formula; symmetry; method; result
S4 Se1 Ti1; #10; rev-vdW-DF2; conventional cell volume (Z = 1) 120.9 Å³
calcium manganite; #63; r2SCAN+U; conventional cell volume (Z = 4) 206.4 Å³
niobium monosulfide; #187; GGA-PBEsol; "conventional cell volume 30.33 Å³; number of formula units Z 1; volume per atom 15.17 Å³"
In4 S1 Se3; #156; PBE+D3(BJ); conventional cell volume (8 atoms) 226.0 Å³
HfZrPt4Ni2 intermetallic; #139; SG4; "conventional cell volume 237.3 Å³; number of atoms in the cell 16"
CaIr2O4 (calcium iridium oxide); #166; r2SCAN+rVV10; conventional cell volume (hexagonal axes, 21 atoms) 234.4 Å³
cubic perovskite barium bismuthate; -; TM; "conventional cell volume 83.90 Å³; number of atoms in the cell 5"
Ag6Al intermetallic; #148; MACE-MPA-0 (machine-learned potential); "conventional cell volume (hexagonal axes) 369.1 Å³; number of formula units Z 3"
ZrRhIrIn intermetallic; #216; r2SCAN meta-GGA; "conventional cell volume 273.6 Å³; number of formula units Z 4"
Sc3AlIr4 intermetallic; #229; GGA-PBEsol; "conventional cell volume 247.4 Å³; number of atoms in the cell 16"
PbCdTe2; R-3m; PET-OMat-S (machine-learned potential); conventional cell volume (hexagonal axes, 12 atoms) 384.3 Å³
Na2In2S3; C2/m; PET-MAD-S 1.6 (machine-learned potential); "conventional cell volume 688.5 Å³; number of formula units Z 4; volume per atom 24.59 Å³"
Hg4 Pb1 Se2 Te3; #119; HISS; "conventional cell volume (Z = 2) 687.6 Å³; volume per atom 34.38 Å³"
ZnSb2; P41212; r2SCAN meta-GGA; conventional cell volume (24 atoms) 747.8 Å³
stannite Cu2HgGeS4; I-42m; MS2; "conventional cell volume (16 atoms) 317.3 Å³; volume per atom 19.83 Å³"
Au5Cu3; I4mm; PET-MAD-S 1.6 (machine-learned potential); conventional cell volume (Z = 2) 248.2 Å³
monoclinic sodium hydroxide; -; GGA-PBEsol; "conventional cell volume 62.85 Å³; number of atoms in the cell 6"
Cu3Sn intermetallic; #194; MACE-MPA-0 (machine-learned potential); "conventional cell volume 116.0 Å³; number of formula units Z 2; volume per atom 14.50 Å³"
Ca3IrIn3Sn2 intermetallic; #189; r2SCAN meta-GGA; "conventional cell volume 225.4 Å³; number of formula units Z 1; volume per atom 25.04 Å³"
Ta2Be intermetallic; #140; GGA-PBEsol; "conventional cell volume (12 atoms) 173.6 Å³; volume per atom 14.47 Å³"
defect chalcopyrite HgIn2Te4; -; r2SCAN+rVV10; conventional cell volume (14 atoms) 492.0 Å³
Hf1 O8 Si3; #42; SevenNet-l3i5 (machine-learned potential); "conventional cell volume 994.0 Å³; number of formula units Z 4"
B2 Cs1 O6 Ta1; #8; PBE0; conventional cell volume (20 atoms) 293.4 Å³
NbVW2 intermetallic; #71; r2SCAN meta-GGA; "conventional cell volume 125.4 Å³; number of atoms in the cell 8"